Mn2Ni3AlS8 [R-3m] was studied in DFT-HSE06 (remark: another spin order may be lower), where its net magnetisation per formula unit equals 6.87 μB. BaPbFeMoO6 [R3m] was studied in DFT-r2SCAN, where its net magnetisation per formula unit equals 4.0 μB. Cs4MgCdSe4 [I222] was studied in r2SCAN+rVV10, where its net magnetisation per formula unit equals 0.00 μB. ZrNbSn [I4/mmm] was studied in DFT-r2SCAN, where its net magnetisation per formula unit equals 0.00 μB.